Calculated properties

With RPBE, we obtain for Hf₂Ni₁₂P₇ [P6̄, no. 174] an adsorption energy of COOH calculated with the RPBE functional of -1.61 eV, an adsorption energy of HCOO calculated with the RPBE functional of -2.80 eV and a DFT-RPBE adsorption energy of COOH relative to that of HCOO of 1.200 eV.